Computed values

| crystal | space group | method | valence-band separation Ev1 − Ev2 [eV] |
|---|---|---|---|
| Rb2SrCaCl6 | P21/c | r2SCAN+rVV10 | 0.00 |
| monoclinic Al₂UO₆ | C2/m | r²SCAN | 0.38 |